{"compound": "Ba2ZnSbN", "space_group": "P2_1/m, monoclinic", "system": "electron transport", "method": "r2SCAN + spin-orbit coupling", "remark": "The undoped crystal's own electrons and holes change the coefficient by 10 μV/K or more up to 10¹⁸ per cm³ at 600 K and up to 10¹⁹ at 900 K, and the second set's often at heavier doping and lower temperature too. Those values, of which some even have their sign reversed, hang on the gap, and on giving electrons and holes the same relaxation time. r2SCAN usually makes a gap too narrow. HSE06 gives these bands a gap of 0.96 eV", "maximum S²σ/τ at 300 K [×10¹⁰ W/(m K² s)]": 13, "maximum S²σ/τ at 600 K [×10¹⁰ W/(m K² s)]": 29, "maximum S²σ/τ at 900 K [×10¹⁰ W/(m K² s)]": 43}
{"compound": "C4H8N2S2", "space_group": "C2/c, monoclinic", "method": "M06-SX", "calculated min. direct gap [eV]": 5.529}
{"compound": "Mg3Cr2Si3O12", "space_group": "Ia-3d", "system": "temperature: 600", "method": "Boltzmann equation in PET-OMat, on a structure that the potential relaxed and DFT didn't", "mean frequency-normalised phonon linewidth at 600 K from MLIP-based Boltzmann transport [%]": 12.13}
{"compound": "NbAu3 intermetallic", "space_group": "P4/nmm, tetragonal", "method": "HSE06", "density of states N(E) averaged over approximately EF ± 0.2 eV [states/eV per atom]": 0.471}
{"compound": "B2PSb", "space_group": "R3m, rhombohedral", "system": "P = 4 GPa", "method": "HSE06", "calculated band gap Eg [eV]": 0.90}
{"compound": "Ac2NI3", "space_group": "C2/m, monoclinic", "method": "r2SCAN+rVV10", "energy above the convex hull [meV atom⁻¹]": 62, "energy of cohesion [eV per atom]": 4.58, "crystal density [g cm⁻³]": 6.49, "energy of formation including the spin-orbit interaction [eV per atom]": -1.762}
{"compound": "ScSbSeTe2", "space_group": "C2/m, monoclinic", "method": "r2SCAN+rVV10", "calculated min. direct gap [eV]": 1.062}
{"compound": "trigonal GST", "lab value": "Ge2Sb2Te5 (phase not stated): linear thermal expansion coefficient 23.5 10⁻⁶/K (300 to 900 K)", "method": "r2SCAN+rVV10", "αa (300 K) [ppm/K]": 10.5, "thermal expansion coefficient along the b axis at 300 K [ppm/K]": 10.5, "axial thermal expansivity αc at 300 K [ppm/K]": 31.0}
{"compound": "La2MgGa2", "space_group": "P4/mbm", "method": "r²SCAN", "DOS at the Fermi level [per eV per atom]": 1.16}
{"compound": "Ba7Mn8V2O10F23", "space_group": "Cmmm, orthorhombic", "method": "HSE06", "highest Mn on-site moment magnitude within atom-centered spheres [μ_B]": 4.27}
{"compound": "tilasite (CaMg(AsO4)F)", "system": "S at the F position (S_F)", "method": "r2SCAN with HSE06 band edges", "remark": "further charges may be stable", "unpaired electron count at charge +3": 0.00, "unpaired electron count at charge +1": 0.00, "unpaired electron count at charge 0": 1, "unpaired electron count at charge -1": 0.00}
{"compound": "L11 PtCu", "method": "r2SCAN+rVV10", "G-modulus [GPa]": 86, "E-modulus [GPa]": 229}
{"compound": "K2PbBe2F8", "space_group": "R-3m", "system": "neutral F vacancy, site 18h at 0.16 0.84 0.57, F-rich", "method": "r²SCAN", "E_f (unrelaxed) [eV]": 6.72, "change in net magnetic moment [μ_B]": 1}
{"compound": "Ag5Cu intermetallic", "system": "(010)-cut slab, ~8 Å thick ({11-20} of the parent hexagonal lattice)", "method": "BEEF-vdW", "density of states N(E) averaged over approximately EF ± 0.2 eV [states/eV per atom]": 0.283}
{"compound": "Sc3RhPdPtGa3", "space_group": "P-6", "method": "r²SCAN", "Re εr at 633 nm wavelength": 5.0, "imaginary part of the dielectric function at 633 nm": 19}
{"compound": "La4Sb3Te", "space_group": "I4/mmm, tetragonal", "method": "r2SCAN+rVV10", "DOS at EF with SOC [per eV per atom]": 0.29}